Simulation summary

CuAuWTe$_{4}$ (space group I222), temperature: 600, bands: hse06, doping: 19 by Boltzmann transport at a constant relaxation time (r2SCAN's bands fitted to HSE06's, with spin-orbit coupling) -> Seebeck coefficient at 600 K and a hole concentration of 10¹⁹ cm⁻³ in the constant relaxation time approximation 387 uV/K, hole inertial (conductivity) effective mass at 600 K for p = 10¹⁹ cm⁻³ 0.58 m_e, N$_{v}$*K* (p-type, 10¹⁹ cm⁻³, 600 K) 2.3, (S²σ)_max for hole doping (CRTA, τ = 10 fs, T = 600 K) 17.7 μW/(cm K²), maximum p-type power factor along the best axis at 600 K (τ = 10 fs) 29.4 μW/(cm K²), p-type PF_best/PF_worst at 600 K and the optimal doping for the best axis 43.4
Ni$_{4}$CoO$_{8}$ (space group C2/m) by r2SCAN+U -> net magnetization 0.27 T, spin polarization at E$_{F}$ 100 %
GaBr2 (space group R3c) by r2SCAN+rVV10 -> B/G 2.97, longitudinal sound velocity v$_{L}$ 2.15 km/s, transverse elastic wave velocity v$_{t}$ 1.04 km/s, average sound velocity 1.16 km/s, Debye temp. 111 K, minimal lattice thermal conductivity (k$_{min}$) 0.24 W m-1 K-1
(NH$_{4}$)$_{2}$Fe$_{3}$(P$_{2}$O$_{7}$)$_{2}$·2H$_{2}$O (space group P2$_{1}$/c) by r2SCAN+U+rVV10 -> principal EFG component V$_{zz}$ at the N site 1.52 ×10²¹ V/m², N-site field-gradient asymmetry parameter 0.89, unsigned quadrupole coupling constant (QCC) of N 0.749 MHz, position of the highest-frequency peak in the nitrogen NQR spectrum 0.729 MHz
Pd$_{4}$AuB (space group C2/c) by DFT-r2SCAN -> average Pd Bader charge -0.05 e, average Au Bader charge -0.17 e, average B Bader charge 0.36 e
Sc4PtAg2In (space group R-3m) by DFT-r2SCAN (remark: metallic, and in good metals electrons carry most of the heat) -> B/G 2.69, longitudinal sound velocity v$_{L}$ 4.42 km/s, transverse elastic wave velocity v$_{t}$ 2.20 km/s, average sound velocity 2.47 km/s, Debye temp. 272 K, minimal lattice thermal conductivity (k$_{min}$) 0.67 W m-1 K-1
TiAgSn (space group P6$_{3}$/mmc) by DFT-r2SCAN -> DOS at the Fermi level 0.45 per eV per atom
MgSbS$_{2}$I (space group C2/m) by DFT-HSE06 -> theoretical direct gap E$_{g}$^dir 2.04 eV, theoretical E$_{g}$^SOC 1.85 eV, theoretical minimum vertical band gap in the presence of SOC 1.87 eV
BaBe$_{2}$AsP (space group I4mm) by DFT-r2SCAN -> average Bader volume of Ba 25.2 Å³, average Bader volume of Be 2.5 Å³, average Bader volume of As 33.0 Å³, average Bader volume of P 31.4 Å³
RaTi(AsO$_{4}$)$_{2}$ (space group C2/m) by DFT-r2SCAN -> n-type DOS effective mass 2.7 m_e, effective density of states at the conduction band edge at 300 K 1.1e+20 cm⁻³, energy separation to the next conduction band 0.40 eV, hole effective mass 2.7 m_e, density-of-states mass m$_{d}$* for holes 6.8 m_e, valence band effective density of states N$_{v}$ at 300 K 4.5e+20 cm⁻³
nickel metaborate (space group I$\bar{4}$2d) by DFT-HSE06 -> highest Ni on-site moment magnitude within atom-centered spheres 1.71 Bohr magnetons
ordered Hf$_{0.5}$Ti$_{0.5}$Si (space group Pmc2$_{1}$) by DFT-r2SCAN -> plasma frequency 2.57 eV, Fermi-surface rms average of v$_{F}$ 4.29 ×10⁵ m/s, interconnect figure of merit ρλ 32.8 ×10⁻¹⁶ Ω m², ħω_p,min 2.49 eV, max. plasma freq. 2.63 eV, resistivity × MFP along the best axis 30.5 ×10⁻¹⁶ Ω m²
CaLa$_{2}$CoO$_{6}$ (space group P2$_{1}$/c) by r2SCAN+U -> B/G 2.39, longitudinal sound velocity v$_{L}$ 6.10 km/s, transverse elastic wave velocity v$_{t}$ 3.16 km/s, average sound velocity 3.54 km/s, Debye temp. 449 K, minimal lattice thermal conductivity (k$_{min}$) 1.3 W m-1 K-1
Rh$_{3}$PdGa$_{4}$ (space group Pmmm) by DFT-r2SCAN -> product of resistivity and electron mean free path along the least favourable axis 14.7 ×10⁻¹⁶ Ω m²
Mo$_{2}$S$_{2}$SeTe (space group P3m1) by rVV10 -> wavenumber of the lowest-lying optical phonon at the Brillouin zone centre (negative if imaginary) 23.53 cm⁻¹
LaIrPtIn$_{5}$ (space group Imm2) by DFT-r2SCAN -> 5d-projected electron count per La site in the occupied bands 1.9, band center ε_5d − E$_{F}$ of occupied La states -2.36 eV, 4f-projected electron count per La site in the occupied bands 0.2, band center ε_4f − E$_{F}$ of occupied La states -1.43 eV, 5d-projected electron count per Ir site in the occupied bands 8.2, band center ε_5d − E$_{F}$ of occupied Ir states -2.45 eV